Calculated properties

| Formula | Symmetry | Theory | Result |
|---|---|---|---|
| Ba4MgTa10O30 | Imm2 | r²SCAN | field gradient Vzz (Mg) 1.21 ×10²¹ V/m²; field gradient's asymmetry (Mg) 0.67; quadrupole coupling size (Mg) 5.83 MHz; highest NQR line (Mg) 1.63 MHz |
| La₂Pd₉In | Cmmm | r²SCAN | field gradient Vzz (La) 11.9 ×10²¹ V/m²; field gradient's asymmetry (La) 0.07; quadrupole coupling size (La) 59.3 MHz; highest NQR line (La) 12.7 MHz; field gradient Vzz (In) 16.1 ×10²¹ V/m²; field gradient's asymmetry (In) 0.89 |
| caesium tetrachlorocuprate | Pnma | r2SCAN+U+rVV10 | field gradient Vzz (Cu) -17.0 ×10²¹ V/m²; field gradient's asymmetry (Cu) 0.10; quadrupole coupling size (Cu) 90.6 MHz; highest NQR line (Cu) 45.4 MHz |
| SrHf₂S₄ | Cmcm | r²SCAN | field gradient Vzz (Sr) 4.89 ×10²¹ V/m²; field gradient's asymmetry (Sr) 0.30; quadrupole coupling size (Sr) 36.1 MHz; highest NQR line (Sr) 5.97 MHz; field gradient Vzz (Hf) -8.04 ×10²¹ V/m²; field gradient's asymmetry (Hf) 0.78 |
| C₈H₁₉N₂O₂PS₂ | P1̄ | r2SCAN+rVV10 | field gradient Vzz (P) -4.77 ×10²¹ V/m²; field gradient's asymmetry (P) 0.14 |
| Ba₂Pt₂In | C2/c | r²SCAN | field gradient Vzz (Ba) -12.2 ×10²¹ V/m²; field gradient's asymmetry (Ba) 0.98; quadrupole coupling size (Ba) 69.6 MHz; highest NQR line (Ba) 40.0 MHz; field gradient Vzz (In) -4.13 ×10²¹ V/m²; field gradient's asymmetry (In) 0.24 |
| Mg5Ag2In4 | Pbam | r²SCAN | field gradient Vzz (Ag) -3.18 ×10²¹ V/m²; field gradient's asymmetry (Ag) 0.60 |
| Ba₂OS | Pmn2₁ | r2SCAN+rVV10 | field gradient Vzz (O) 0.75 ×10²¹ V/m²; field gradient's asymmetry (O) 0.02; quadrupole coupling size (O) 0.463 MHz; highest NQR line (O) 0.139 MHz; field gradient Vzz (S) 0.98 ×10²¹ V/m²; field gradient's asymmetry (S) 0.92 |
| Pb₂Pa₂O₇ | Cmmm | r²SCAN | field gradient Vzz (Pb) -21.2 ×10²¹ V/m²; field gradient's asymmetry (Pb) 0.49; field gradient Vzz (Pa) 35.2 ×10²¹ V/m²; field gradient's asymmetry (Pa) 0.99 |
| C₁₀H₁₂CuN₄O₄ | P2₁/c | r2SCAN+rVV10 | field gradient Vzz (Cu) 4.42 ×10²¹ V/m²; field gradient's asymmetry (Cu) 0.95; quadrupole coupling size (Cu) 23.5 MHz; highest NQR line (Cu) 13.4 MHz |
| BaMgAu₂Al₂ | P3̄m1 | r²SCAN | field gradient Vzz (Ba) -9.22 ×10²¹ V/m²; field gradient's asymmetry (Ba) 0.00; quadrupole coupling size (Ba) 52.6 MHz; highest NQR line (Ba) 26.3 MHz; field gradient Vzz (Mg) 0.79 ×10²¹ V/m²; field gradient's asymmetry (Mg) 0.00 |
| Mn₂Am₂O₇ | Fd3̄m | r2SCAN+U | field gradient Vzz (Mn) 2.35 ×10²¹ V/m²; field gradient's asymmetry (Mn) 0.00; quadrupole coupling size (Mn) 18.7 MHz; highest NQR line (Mn) 5.62 MHz |
| Cs₂K₂CdSb₂ | R3̄m | r2SCAN+rVV10 | field gradient Vzz (Cs) 0.025 ×10²¹ V/m²; field gradient's asymmetry (Cs) 0.00; quadrupole coupling size (Cs) 0.0021 MHz; highest NQR line (Cs) 0.0004 MHz; field gradient Vzz (K) 2.64 ×10²¹ V/m²; field gradient's asymmetry (K) 0.00 |
| Tl₂Mn₂InSe₆ | C2/m | r2SCAN+rVV10 | field gradient Vzz (In) 1.53 ×10²¹ V/m²; field gradient's asymmetry (In) 0.89; quadrupole coupling size (In) 28.6 MHz; highest NQR line (In) 4.44 MHz |
| NiTi₂Te₄ | C2/m | r²SCAN | field gradient Vzz (Ni) -2.87 ×10²¹ V/m²; field gradient's asymmetry (Ni) 0.34; quadrupole coupling size (Ni) 11.2 MHz; highest NQR line (Ni) 5.73 MHz; field gradient Vzz (Ti) -1.58 ×10²¹ V/m²; field gradient's asymmetry (Ti) 0.57 |
| CuInI4 | I-4 | r2SCAN+rVV10 | field gradient Vzz (Cu) -0.56 ×10²¹ V/m²; field gradient's asymmetry (Cu) 0.00; quadrupole coupling size (Cu) 2.95 MHz; highest NQR line (Cu) 1.48 MHz; field gradient Vzz (In) 0.197 ×10²¹ V/m²; field gradient's asymmetry (In) 0.00 |